{"compound": "Ru2Si", "space_group": "Pnma", "method": "r2SCAN meta-GGA", "superconducting gap [meV]": 0.13, "London penetration depth [nm]": 65, "coherence length [nm]": 350, "Sommerfeld coefficient with phonon enhancement [mJ/(K² mol of formula units)]": 7.2, "states of both spins at Fermi level [per eV per atom]": 0.70, "plasma energy [eV]": 3.6}
{"compound": "ZrTaN", "space_group": "P4/nmm", "method": "PBEsol with spin–orbit coupling", "superconducting gap [meV]": 0.17, "gap spread [%]": 170, "London penetration depth [nm]": 47, "coherence length [nm]": 440, "Sommerfeld coefficient with phonon enhancement [mJ/(K² mol of formula units)]": 5.1, "states of both spins at Fermi level [per eV per atom]": 0.49}
{"compound": "Sn5Te6", "space_group": "#166", "method": "PBEsol with spin–orbit coupling", "superconducting gap [meV]": 0.071, "London penetration depth [nm]": 82, "coherence length [nm]": 970, "Sommerfeld coefficient with phonon enhancement [mJ/(K² mol of formula units)]": 16, "states of both spins at Fermi level [per eV per atom]": 0.42, "plasma energy [eV]": 2.9}
{"compound": "TaTe3", "space_group": "#63", "method": "r2SCAN meta-GGA", "superconducting gap [meV]": 0.12, "London penetration depth [nm]": 78, "coherence length [nm]": 540, "Sommerfeld coefficient with phonon enhancement [mJ/(K² mol of formula units)]": 6.2, "states of both spins at Fermi level [per eV per atom]": 0.44, "plasma energy [eV]": 3.1}